Simulation summary

When Pd2Ge2S4TeSe in Cm is calculated with rev-vdW-DF2, the unit cell volume is 467.9 Å³, the number of formula units Z is 2 and the volume per atom is 23.40 Å³.